According to DFT (r2SCAN), orthorhombic Cd2SiAs4 [No. 62] has a one-dimensional √⟨u²⟩ for Si at 0 K of 5.0 pm, a one-dimensional √⟨u²⟩ for Si at 300 K of 9.9 pm, a one-dimensional √⟨u²⟩ for As at 0 K of 4.3 pm, a one-dimensional √⟨u²⟩ for As at 300 K of 10.3 pm, a one-dimensional √⟨u²⟩ for Cd at 0 K of 4.7 pm and a one-dimensional √⟨u²⟩ for Cd at 300 K of 13.1 pm.
At the r2SCAN+rVV10 with HSE06 band edges level, SrZnO2(100)/AlGa3N4(010) [wurtzite (11-20)] shows a valence-band edge of the film above that of the substrate of -0.38 eV and a conduction-band edge of the film above that of the substrate of -0.26 eV.
According to r2SCAN + spin-orbit coupling, monoclinic Fe2Co8Ni [No. 12] has a spin part of the magnetisation of 2.02 T.
According to DFT (r2SCAN), HfZrPd4Zn2 [P4/mmm] has a Zr quadrupolar coupling constant CQ (absolute value) of 0.236 MHz, a highest Zr NQR frequency of 0.071 MHz, an electric field gradient Vzz at Pd of 0.15 ×10²¹ V/m², a η of the EFG at Pd of 0.77, a Pd quadrupolar coupling constant CQ (absolute value) of 2.32 MHz and a highest Pd NQR frequency of 0.636 MHz.
At the rVV10 level, a Vac_In^{×} center (site 5 of 5) in monoclinic ordered In0.625Ga0.375Te0.5Se0.5 [No. 8] (cell size N_atoms = 48) shows a theoretical electronic gap between occupied and empty levels of 0.000 eV.
According to DFT (r2SCAN), Na2ScNpS4 [P2/m] has an electron effective mass me* along the b direction of 0.36 m₀, an electron effective mass me* at 4° from a of 0.63 m₀ and an electron effective mass me* at 4° from the (001) normal of 1.2 m₀.
At the PBEsol+SOC level, CsPbCl3 [Pm-3m] (on the lattice of CsYbCl3) (remark: without LO-TO splitting) shows a maximum zone-center phonon frequency (no LO-TO splitting) of 228 cm⁻¹.
According to DFT (r2SCAN), orthorhombic Mo2B3 [No. 63] has a mean interband ε″ (800–2500 nm) of 60.
According to hybrid DFT (HSE06), S on N's site in Zn(NH3)CO3 [Pna21] has a trap level Et − Ev (-1/+1) of 3.24 eV and a trap depth Ec − Et (-1/+1) of 2.56 eV.
At the DFT (r2SCAN) level, tetragonal TaMnNi2 [No. 123] shows a lowest Γ-point phonon frequency excluding acoustic modes (imaginary reported as negative) of 147.2 cm⁻¹.
At the GFN1-xTB (tight binding) level, cubic ZrV3C4 [No. 221] (at the lattice parameters of TaV3C4) shows a lowest Γ-point phonon frequency excluding acoustic modes (imaginary reported as negative) of 111.7 cm⁻¹.
According to DFT (r2SCAN), the (11-20) surface plane of rhombohedral CsLaTe2 [No. 166] (film thickness 11.7 Å) has a CBM depth below vacuum of 2.5 eV.
At the r2SCAN+U and HSE06 level, Ca4MnF10 [R-3m] shows a high-frequency relative permittivity of 2.18, a phonon contribution to the static permittivity of 6.52, a n of 1.47, a double refraction of 0.002, a sub-gap reflectivity R of 0.037 and an electronic polarizability of 13.1 Å³ per formula unit.
At the r2SCAN+rVV10 level, GaBi [P4/nmm] shows an average Bader charge of Ga of 0.13 e and an average Bader charge of Bi of -0.13 e.
According to DFT (r2SCAN), hexagonal Y2RhSi3 [No. 194] has a nearest-neighbour bond length d(Rh–Si) of 2.35 Å, a nearest-neighbour bond length d(Y–Rh) of 3.02 Å and a nearest-neighbour bond length d(Y–Si) of 3.04 Å.
At the DFT (r2SCAN) level, La2NSeF [C2/m] (at 600 K) shows a frequency ω at which the normalized cumulative κL reaches 50% of 47 cm⁻¹ and a frequency ω at which the normalized cumulative κL reaches 90% of 178 cm⁻¹.
According to DFT (r2SCAN), orthorhombic VCoSi [No. 62] has an elastic constant C44 of 137 GPa, an elastic constant C55 of 138 GPa and an elastic constant C66 of 160 GPa.
At the DFT (PBEsol) level, Zr3Co2Cu3 [P-62m] (-2.25% uniaxial strain along [0001], other dimensions held) shows a DOS within ~0.2 eV of EF of 0.897 states/eV per atom, a strain-induced change in total energy of 4.901 meV atom⁻¹ and a uniaxial stress (tension positive) of -4.305 GPa.
According to DFT (r2SCAN), tetragonal ZnInGa2 [No. 123] has a ħω_p (intraband, unscreened) of 10.20 eV, a smallest principal Drude plasma energy ħω_p of 9.50 eV, a first (lowest) plasmon energy of 12.52 eV, a −ε′/ε″ (633 nm) of 2.7, a solar absorptivity of the opaque material of 9 % and a daylight transmittance of a 10 nm film of 10 %.
At the hybrid DFT (HSE06) level, orthorhombic BaBiO2I [No. 63] shows a high-frequency relative permittivity of 4.23, a n of 2.06, a double refraction of 0.151, a sub-gap reflectivity R of 0.120 and an electronic polarizability of 15.8 Å³ per formula unit.
According to DFT (r2SCAN), cubic Tb3Au3Sb4 [No. 220] (300 K) has a median mean free path of heat carriers of 42 nm, a median speed of heat-carrying phonons of 1.8 km/s and a median τph (heat carriers) of 26 ps.
At the r2SCAN+U level, Li2Mn3Si3O10 [C2/c] shows an incompressibility of 96 GPa.
According to r2SCAN+rVV10, amorphous 72ZrO2-28ZnO (mol%) (remark: a learned potential made the glass) has a gravimetric density of 5.507 g/cm3, a Young's modulus of 125.861 GPa, an average coordination number of the cations of 5.816, an average bond length of 2.095 Å and an energy of formation of -3.219 eV/atom.
According to DFT (r2SCAN), orthorhombic Sm3Co2Ge3 [No. 63] has an incompressibility of 89 GPa.
At the DFT (r2SCAN) level, tetragonal SrCu4Ga2 [No. 140] shows a real permittivity ε′ at 633 nm of -6.3 and an ε2 at 633 nm of 8.4.
At the DFT (r2SCAN) level, monoclinic In8Ga2Bi [No. 12] shows a per-atom electron population of the occupied In(5s) states of 1.3, an indium 5s band centre (filled states only, Fermi level at zero) of -4.60 eV, a per-atom electron population of the occupied In(5p) states of 1.7, an indium 5p band centre (filled states only, Fermi level at zero) of -3.64 eV, a per-atom electron population of the occupied Ga(4s) states of 1.3 and a gallium 4s band centre (filled states only, Fermi level at zero) of -5.53 eV.
In the lab, CdSe (F-43m) shows a band gap of 1.7 eV (sphalerite, 300 K, direct). According to r2SCAN+rVV10, zinc-blende CdSe [F-43m] has a theoretical smallest direct gap of 1.02 eV.
At the r2SCAN + spin-orbit coupling level, p-type conduction in orthorhombic BiNbO4 shows a (S²σ/τ)_max at T = 300 K of 14 ×10¹⁰ W/(m K² s), a (S²σ/τ)_max at T = 600 K of 30 ×10¹⁰ W/(m K² s) and a (S²σ/τ)_max at T = 900 K of 38 ×10¹⁰ W/(m K² s).
According to r2SCAN + spin-orbit coupling, RhPt6Au [C2/m] has a MAE per unit volume of 2.24 MJ/m³, a MCA energy of 1.7 meV per magnetic atom, an anisotropy field Ba of 18 T, a dimensionless magnetic hardness (κ) of 5.29, an upper bound on (BH)_max of 20 kJ/m³ and a spin part of the magnetisation of 0.32 T.
At the DFT (r2SCAN) level, hexagonal AuIrS2 [No. 194] shows a highest phonon frequency ω_max of 457 cm⁻¹, a mean vibrational frequency of 241 cm⁻¹, a Debye temp. (from avg. phonon frequency) of 463 K, a widest phononic band gap of 106 cm⁻¹, a zero-point energy correction of 44.9 meV atom⁻¹ and an isochoric specific heat capacity (298 K) of 0.191 J/(g K).
At the r2SCAN+rVV10 level, amorphous As47Te53 (remark: a learned potential made the glass; this method failed its lab check; its conductivities tend to be low) shows a κAF at 300 K of 0.130 W/mK and a thermal diffusivity a (T = 300 K) of 0.104 mm²/s.
According to DFT (r2SCAN), tetragonal AgZnTe2 [No. 122] has a cell volume per atom of 30 Å^3/atom.